SrY2Se4 (P2/m, No. 10) / GGA-PBEsol / cell volume per atom: 29.3 Å³ per atom
DyIrSi3 (I4mm) / r²SCAN / Dy 5d PDOS at E_F (states/eV/Dy atom): 0.22 / Ir 5d PDOS at E_F (states/eV/Ir atom): 0.22 / Si 3p PDOS at E_F (states/eV/Si atom): 0.18
LaAcPa2O8 (I-4m2) / r²SCAN / avg. Bader vol. (La): 17.5 Å^3 / avg. Bader vol. (Ac): 19.8 Å^3 / avg. Bader vol. (Pa): 15.5 Å^3 / avg. Bader vol. (O): 13.1 Å^3
KScTl2I6 (R3) / r2SCAN+rVV10 / calculated largest energy gap near the Fermi level: 2.590 eV / calculated highest occupied to lowest unoccupied eigenvalue gap: 2.590 eV
WSi2(101)/BaMg2Sb2(0001) / r2SCAN+rVV10 (remark: this method failed a lab check: work of separation) / work of separation: 1.43 J m⁻²
BiAlO3 (C2/c, No. 15) / HSE / calculated E_g: 3.43 eV
Ba2Mg2P2O (P63/mmc) / r²SCAN (remark: without LO-TO splitting) / highest optical phonon frequency at Γ: 554 1/cm
Ba4Au9In13 (P-6m2, No. 187) / r²SCAN / avg. Bader vol. (Ba): 27.4 Å^3 / avg. Bader vol. (Au): 28.0 Å^3 / avg. Bader vol. (In): 22.5 Å^3
C4H8CuN2O4 (P2_1/c, No. 14), P = 6 GPa / PBEsol+SOC / magnetic moment per atom: 0.05 μB/atom
PbBeZn2S4 (P3m1, No. 156), in the PbBeZn2Se4 lattice / GGA-PBEsol / calculated smallest valence-to-conduction band gap at the same k-point: 0.920 eV
substitutional Te on the Si site at the MoSi2(110)/Si(111) interface, 1.95×10¹⁴ atoms/cm² / HSE (remark: a lone dopant may differ; an idealized interface; the same calculation in r2SCAN failed its lab check) / Δφ_Bn, doped minus clean interface: -0.12 eV
Y3Ni4Si4 (Immm, No. 71) / r²SCAN / volume-specific absorption cross-section σ_abs/V of a small sphere in H₂O (400–700 nm): 25 μm²/μm³ / volume-specific absorption cross-section σ_abs/V of a small sphere in H₂O (700–1350 nm): 7.7 μm²/μm³
MgMnP2O7 (P-1, No. 2) / r2SCAN+U / energy above the convex hull: 40 meV per atom / crystal density: 3.34 g/cm³
KNdTe2 (R-3m, No. 166) / r2SCAN+rVV10 / √⟨u²⟩ per Cartesian component for K at 0 K: 0.064 angstrom / √⟨u²⟩ per Cartesian component for Nd at 0 K: 0.039 angstrom / √⟨u²⟩ per Cartesian component for Te at 0 K: 0.041 angstrom
Sn(IO3)4 (P-1), O vacancy, site 2i at 0.27 0.14 0.55 / DD-RSH-CAM (remark: further charges may be stable) / (0/2+) defect level above the top of the valence band: 2.54 eV / (0/2+) defect level below the bottom of the conduction band: 2.93 eV
SrPdGa2 (Cmcm, No. 63), (130) facet / r²SCAN / electron work function: 3.45 eV